Calculated properties

When holes in monoclinic YBS3 (space group P21/c) is calculated with r2SCAN + spin-orbit coupling, the Seebeck coefficient at 900 K and a carrier concentration of 1e+18 cm⁻³ is 753 μV/K, the Seebeck coefficient at 900 K and a carrier concentration of 1e+19 cm⁻³ is 555 μV/K, the Seebeck coefficient at 900 K and a carrier concentration of 1e+20 cm⁻³ is 357 μV/K and the Seebeck coefficient at 900 K and a carrier concentration of 1e+21 cm⁻³ is 167 μV/K.

We ran MACE-MPA-0 (machine-learned potential) on tetragonal La4Si2O (space group I4/mmm) and found that its formation enthalpy is -1.23 eV atom⁻¹.

When monoclinic BiScSe3 (space group P21/m) is calculated with r2SCAN+rVV10 and r2SCAN, the conduction-band Fröhlich electron–phonon coupling constant is 1.33, the polaron binding energy for electrons is 31 meV, the electron polaron mass is 0.79 m_e, the valence-band Fröhlich constant is 1.25, the hole polaron binding energy is 29 meV and the polaron-renormalized hole effective mass is 0.69 m_e.

When Y7Al24NbO48 (space group P1) is calculated with DFT-r2SCAN, the bulk elastic modulus is 171 GPa.

We ran DFT-r2SCAN on tetragonal MoFeIr2 (space group I4/mmm) and found that its unscreened intraband plasma energy is 6.04 eV, its minimum principal-axis bare plasma energy ħω_p,min is 5.88 eV, its solar absorptance at zero transmittance is 37 %, its visible light transmittance of a 10 nm film is 11 %, its width of the hyperbolic frequency range is 0.00 eV and its average interband dielectric loss factor ε″ over the 800–2500 nm band is 35.

We ran r2SCAN + spin-orbit coupling on electrons in Sc2Se3 (space group C2/m) (remark: The undoped crystal's own electrons and holes change the coefficient by 10 μV/K or more up to 10¹⁸ per cm³ at 900 K, and the second set's often at heavier doping and lower temperature too. Those values hang on the gap, and on giving electrons and holes the same relaxation time. r2SCAN usually makes a gap too narrow. HSE06 gives these bands a gap of 1.24 eV) and found that its Seebeck coefficient at 900 K and a carrier concentration of 1e+18 cm⁻³ is -364 μV/K, its Seebeck coefficient at 900 K and a carrier concentration of 1e+19 cm⁻³ is -457 μV/K, its Seebeck coefficient at 900 K and a carrier concentration of 1e+20 cm⁻³ is -269 μV/K and its Seebeck coefficient at 900 K and a carrier concentration of 1e+21 cm⁻³ is -100 μV/K.

When BaCrO4 (space group P21/c) is calculated with DFT-r2SCAN, the C11 is 126 GPa, the C12 is 27.8 GPa, the C13 is 28.6 GPa, the C22 is 102 GPa, the C23 is 31.1 GPa and the C33 is 89.1 GPa.

When Ir replacing As (Ir_As) in rhombohedral CaIn2As2O7 (space group R32) (1 in 6) is calculated with DFT-PBEsol, the lattice parameter along the a axis is 5.376 Å, the c-axis length is 24.73 Å, the mean dopant-site bond length (CN = 3) is 1.835 Å and the relative change in volume per atom is -1.067 %.

We ran DFT-r2SCAN on hexagonal YPdZn (space group P-62m) and found that its formation enthalpy is -0.76 eV atom⁻¹.

When orthorhombic SnGeSi4 (space group Imm2) (at 1 GPa) is calculated with DFT-r2SCAN, the lowest zone-centre optic mode frequency (negative when imaginary) is 80.71 cm-1, the lattice thermal conductivity at room temperature, averaged over x, y and z is 55.86 W m⁻¹ K⁻¹ and the mean κ_lat of the monoisotopic crystal at room temperature is 63.94 W m⁻¹ K⁻¹.

When La3ScO (space group Pm-3m) is calculated with r2SCAN+rVV10, the cell volume per atom is 26.6 Å³ per atom.

We ran r2SCAN+rVV10 with HSE06 band edges on F-43m AlAs(100) on Fm-3m CaTe(100) and found that its VBO (film − the substrate) is 0.294 eV and its CBO (film − the substrate) is 0.250 eV.

When tetragonal Sc4CoGa3 (space group P4/mmm) is calculated with DFT-r2SCAN, the net magnetic moment μ is 0.00 Bohr magnetons per atom.

When Au6InSn (space group Pmmm) is calculated with DFT-r2SCAN, the ρ is 15.25 g/cm³ and the average distance from each atom to its closest neighbor is 2.790 Å.

When orthorhombic Ca3AlP3 (space group Cmce) is calculated with DFT-r2SCAN, the C11 is 98.8 GPa, the C12 is 42.0 GPa, the C13 is 32.6 GPa, the C22 is 76.9 GPa, the C23 is 49.1 GPa and the C33 is 109 GPa.

We ran r2SCAN+U on tetragonal NaYbCu2F8 (space group I422) and found that its first-neighbor distance r(Cu–F) is 1.90 Å, its first-neighbor distance r(Yb–F) is 2.24 Å and its first-neighbor distance r(Na–F) is 2.37 Å.

We ran DFT-HSE06 on tetragonal CaAgAsS4 (space group I-4) (I-4 order with 100% unlike pairs) and found that its cell volume per atom is 28.4 Å³ per atom.

We ran r2SCAN with the coupling to phonons on cubic In2GaS4 (space group Fd-3m) (spin-orbit: if heavy) and found that its electronic heat capacity coefficient calculated with r2SCAN, after any correction for spin-orbit interaction is 7.32 mJ/(mol K²).

When MgGaAlSe4 (space group I-4) is calculated with r2SCAN+rVV10, the me* (DOS) is 0.25 m_e, the effective density of states for electrons at room temperature is 3.1e+18 cm^-3, the energy distance from the lowest conduction band to the next is 0.27 eV, the mh* is 1.2 m_e, the hole density-of-states effective mass is 2.4 m_e and the valence-band effective DOS at room temperature is 9.3e+19 cm^-3.

When CrCoP2 (space group P21/m) is calculated with DFT-r2SCAN, the largest sphere-integrated spin magnetisation is 2.49 μ_B.

When monoclinic (O2)SnF5 (space group C2) is calculated with r2SCAN+rVV10, the C46 is -0.2 GPa.

When trigonal Tl2TcCl6 (space group P-3m1) is calculated with r2SCAN+rVV10 shifted to the HSE06 gap, the refractive index extrapolated to infinite wavelength is 2.16, the ion-clamped dielectric constant is 4.66, the optical constant n at 589 nm is 2.27, the birefringence Δn at long wavelengths is 0.047, the birefringence Δn at 589 nm is 0.055 and the constringence is 12.

We ran DFT-r2SCAN on trigonal barium cadmium tantalate (space group P-3m1) and found that its lattice contribution to the thermal conductivity along a at room temperature (Boltzmann transport, r2SCAN functional) is 2.65 W m⁻¹ K⁻¹, its κL along b at room temperature (r2SCAN, phonon BTE) is 2.65 W m⁻¹ K⁻¹, its c-axis lattice thermal conductivity at room temperature from the Boltzmann transport equation with r2SCAN is 1.77 W m⁻¹ K⁻¹, its phonon mean-free-path at a normalised accumulated thermal conductivity of 0.5 at room temperature (Peierls–Boltzmann equation, r²SCAN) is 2.5 nm, its direction-averaged phonon thermal conductivity of the isotopically pure crystal at room temperature from the Boltzmann transport equation with r2SCAN is 2.36 W m⁻¹ K⁻¹ and its r2SCAN BTE 4ph share of heat-carrying phonon scattering at room temperature is 21.0 %.

When Sc2HfTiP4 (space group P2/m) is calculated with DFT-r2SCAN, the bulk elastic modulus is 122 GPa.

When triclinic Cs3LuBrCl5 (space group P1) is calculated with HISS, the electron effective mass m* is 0.44 m_e.

When tetragonal CaIn2Ge (space group P4/mmm) is calculated with DFT-r2SCAN, the C11 is 82.7 GPa, the C12 is 38.5 GPa, the C13 is 32.9 GPa, the C33 is 74.7 GPa, the C44 is 21.8 GPa and the C66 is 28.4 GPa.

When tetragonal ScZrV2P2 (space group I4mm) is calculated with r2SCAN+SOC, the cell volume per atom is 15.3 Å³ per atom.

We ran DFT-r2SCAN on hexagonal CaCd2 (space group P63/mmc) and found that its intrinsic resistivity at 300 K is 19.0 μΩ·cm.

When Ca2RhIn3 (space group P63/mmc) is calculated with DFT-r2SCAN, the Drude plasma energy ħΩ_p is 3.79 eV, the √⟨v_F²⟩ is 5.20 ×10⁵ m/s, the ρ0 × λ is 18.6 ×10⁻¹⁶ Ω m², the min. plasma freq. is 3.40 eV, the maximum plasma energy ħω_p is 3.98 eV and the ρλ along the most favorable axis is 17.1 ×10⁻¹⁶ Ω m².

When SnO2(100) with an Ag2SO4(111) overlayer, fit 2 is calculated with r2SCAN+rVV10, the interface separation energy is 0.930 J m-2, the shortest nearest-neighbor distance across the interface is 2.04 Å and the interface dipole potential step ΔV is -1.47 eV.

We ran DFT-PBEsol on orthorhombic Ti12C3ON2 (space group Cmm2) and found that its bulk elastic modulus is 205 GPa.

We ran r2SCAN+rVV10 on monoclinic Ga2O3(100) with an As2O5(100) overlayer and found that its interface separation energy is 0.597 J m-2, its shortest nearest-neighbor distance across the interface is 1.47 Å and its interface dipole potential step ΔV is 1.26 eV.